First-principles data

AlCuRhSc (space group F-43m, no. 216) / DFT (r2SCAN) / N_3d(E_F) of Sc in states/(eV·Sc atom) 0.61 / N_4d(E_F) of Rh in states/(eV·Rh atom) 0.53 / N_3d(E_F) of Cu in states/(eV·Cu atom) 0.15 / N_3p(E_F) of Al in states/(eV·Al atom) 0.50
BeCd4Se5 (space group I-4, no. 82), bromine on the selenium site, site 2c at 0 0.5 0.25, in the growth that favours it most / r2SCAN+rVV10 with HSE06 band edges / formation energy for E_F in the middle of the band gap -0.08 eV